DFT results

Crystal & Space group & Functional & Result \\
\hline
orthorhombic Sr$_{2}$HfO$_{4}$ & Pbam & DFT-r2SCAN & unit cell volume (14 atoms) 207.8 Å³ \\
orthorhombic Y$_{5}$Ga$_{2}$Bi$_{2}$ & Cmce & DFT-r2SCAN & unit cell volume (36 atoms) 995.0 Å³ \\
monoclinic In$_{2}$AlN$_{3}$ & C2/m & DFT-PBE & conventional cell volume 280.5 Å³; number of formula units Z 4 \\
tetragonal AgGaZn$_{5}$ & P4/mmm & DFT-r2SCAN & cell volume (7 atoms) 113.1 Å³ \\